## Cs₃Cu₂Br₅ (Pnma)
hybrid DFT (HSE06) results
calculated min. direct gap: 3.89 eV
calculated band gap with SOC: 3.87 eV